At the r2SCAN+rVV10 level, tantalum ditelluride (TaTe2) in Pnma, no. 62 shows a density of electronic states at εF of 0.45 per eV per atom.
According to r2SCAN+rVV10, Y8P3Te3S in R-3m, no. 166 has a density of electronic states at εF of 0.39 per eV per atom.
According to r2SCAN+rVV10, In3Se4 in C2/m has a density of electronic states at εF of 0.17 per eV per atom.
At the r²SCAN level, ZrCo4Al in F-43m, no. 216 shows a density of electronic states at εF of 1.18 per eV per atom.
According to r²SCAN, Tb3Ir4Ge13 in Pm-3n has a density of electronic states at εF of 0.34 per eV per atom.
At the r²SCAN level, PdHf3S6 in R-3 shows a density of electronic states at εF of 0.094 per eV per atom.
At the r²SCAN level, NiAuSi2 in P-3m1, no. 164 shows a density of electronic states at εF of 0.36 per eV per atom.
According to r2SCAN+rVV10, SrZn2Sb2 in Amm2, no. 38 has a density of electronic states at εF of 0.081 per eV per atom.